Calculated properties

r2SCAN gives the (001) facet of Tc<sub>2</sub>Mg<sub>5</sub> (space group I4/mmm) (remark: on the first side of (001), next to Mg and Tc) an energy of H2's fragments side by side in r2SCAN of -0.42 eV.